We ran r2SCAN, with independent particles on cubic V3Zn (space group #223) and found that its film k at 248 nm is 2.89 and its film n at 248 nm is 1.49.